Computed values

Formula & Space group & Method & Remark & Result \\
\hline
monoclinic Sn3SrSe4 & Pm, No. 6 & r²SCAN and r²SCAN+rVV10 & signs depend on the cell's orientation & electro-optical coefficient r13 2.75 pm/V; electro-optical coefficient r23 -2.46 pm/V; electro-optical coefficient r42 -1.37 pm/V; electro-optical coefficient r51 1.15 pm/V \\
rhombohedral NiFeTi2Sb2 & R3m, No. 160 & r2SCAN meta-GGA & signs depend on the cell's orientation & electro-optical coefficient r33 1.86 pm/V; electro-optical coefficient r13 1.34 pm/V; electro-optical coefficient r22 1.22 pm/V; electro-optical coefficient r51 1.09 pm/V \\
triclinic Ag2AsPSe4 & P1, No. 1 & r²SCAN and r²SCAN+rVV10 & signs depend on the cell's orientation & electro-optical coefficient r22 -6.72 pm/V; electro-optical coefficient r11 -4.51 pm/V; electro-optical coefficient r43 -2.41 pm/V; electro-optical coefficient r63 -2.30 pm/V; electro-optical coefficient r32 -2.20 pm/V; electro-optical coefficient r53 -2.04 pm/V \\
tetragonal SnGe2Si & I-42d, No. 122 & r2SCAN meta-GGA & signs depend on the cell's orientation & electro-optical coefficient r63 -0.44 pm/V; electro-optical coefficient r41 -0.19 pm/V \\